rhombohedral Al$_{3}$GaSc$_{2}$ (space group #166) | HSE06 hybrid DFT | volume of the conventional unit cell (hexagonal axes, 18 atoms): 320.6 Å³ | volume per atom: 17.81 Å³